Simulation summary

formula, symmetry, theory, remark, result
Sr4InSi3, "Pmm2, No. 25", N12, -, unit cell volume 225.1 Å³; number of atoms in the cell 8
Al2SiTe, "I-42d, No. 122", HSEsol, -, unit cell volume (Z = 4) 414.1 Å³
Cu2ZnO4, "I4_1/amd, No. 141", DFT (PBE), -, unit cell volume 326.5 Å³; number of atoms in the cell 28
BH2 (boron dihydride), "I4_1, No. 80", r2SCAN+rVV10, -, unit cell volume 170.2 Å³; number of atoms in the cell 24; volume per atom 7.090 Å³
CuAgAl2S2Se2, "P1, No. 1", DFT-LDA, -, unit cell volume 163.9 Å³; number of formula units Z 1; volume per atom 20.48 Å³
rock-salt vanadium mononitride, "Fm-3m, No. 225", CHGNet 0.3.0 (machine-learned potential), doubtful: the cell's symmetry or starting geometry may have kept it from a lower structure, unit cell volume 70.26 Å³; number of formula units Z 4
MgAgAs, Pnma, r2SCAN meta-GGA, -, unit cell volume (12 atoms) 228.1 Å³
TaMnSb, "P4/nmm, No. 129", r2SCAN meta-GGA, -, unit cell volume (Z = 2) 117.0 Å³
MgLu2TiO6, R-3, r2SCAN meta-GGA, -, "unit cell volume (hexagonal axes, Z = 3) 342.4 Å³"
TiCuGe, P-62m, r2SCAN meta-GGA, -, unit cell volume (9 atoms) 129.3 Å³
Mg2ScAg, "P4/mmm, No. 123", r2SCAN meta-GGA, -, unit cell volume 82.38 Å³; number of formula units Z 1
Zr2MoGe2, "P4/mbm, No. 127", TM, -, unit cell volume 176.2 Å³; number of atoms in the cell 10
Li2Cr2Si2O11, P1, r2SCAN meta-GGA, -, unit cell volume (17 atoms) 237.7 Å³; volume per atom 13.98 Å³
TiIrSi2, "P2_1/m, No. 11", DFT (PBEsol), -, unit cell volume (Z = 2) 111.4 Å³; volume per atom 13.93 Å³
TaMnAl, Cmcm, r2SCAN meta-GGA, -, unit cell volume (24 atoms) 358.8 Å³
RuRh3, Cmmm, TPSS, -, unit cell volume (Z = 2) 110.1 Å³